DFT results

- tetragonal La2Pt3Al4Ge in P-4m2, no. 115: DFT (r2SCAN) mean atoms-in-molecules (AIM) charge on La 1.59 e, mean atoms-in-molecules (AIM) charge on Pt -2.94 e, mean atoms-in-molecules (AIM) charge on Al 1.73 e, mean atoms-in-molecules (AIM) charge on Ge -1.29 e
- orthorhombic LiAg2Cl4 in Imma, no. 74: DFT (r2SCAN) mean atoms-in-molecules (AIM) charge on Li 0.92 e, mean atoms-in-molecules (AIM) charge on Ag 0.74 e, mean atoms-in-molecules (AIM) charge on Cl -0.60 e
- GeSb6Te10 in R-3m: r²SCAN+rVV10 mean atoms-in-molecules (AIM) charge on Ge 0.44 e, mean atoms-in-molecules (AIM) charge on Sb 0.60 e, mean atoms-in-molecules (AIM) charge on Te -0.40 e
- monoclinic Ti2V2C3 in C2/m, no. 12: DFT (r2SCAN) mean atoms-in-molecules (AIM) charge on Ti 1.62 e, mean atoms-in-molecules (AIM) charge on V 1.21 e, mean atoms-in-molecules (AIM) charge on C -1.89 e
- WNiPt2 in Pmmm: DFT (r2SCAN) mean atoms-in-molecules (AIM) charge on W 1.10 e, mean atoms-in-molecules (AIM) charge on Ni 0.19 e, mean atoms-in-molecules (AIM) charge on Pt -0.64 e
- Tb4FeGa12 in Im-3m: DFT (r2SCAN) mean atoms-in-molecules (AIM) charge on Tb 1.40 e, mean atoms-in-molecules (AIM) charge on Fe -0.08 e, mean atoms-in-molecules (AIM) charge on Ga -0.46 e
- hexagonal TiAuZn in P-6m2, no. 187: DFT (r2SCAN) mean atoms-in-molecules (AIM) charge on Ti 1.36 e, mean atoms-in-molecules (AIM) charge on Au -1.29 e, mean atoms-in-molecules (AIM) charge on Zn -0.07 e
- Ni5AlSe8 in F-43m: DFT (r2SCAN) mean atoms-in-molecules (AIM) charge on Ni 0.59 e, mean atoms-in-molecules (AIM) charge on Al 2.19 e, mean atoms-in-molecules (AIM) charge on Se -0.65 e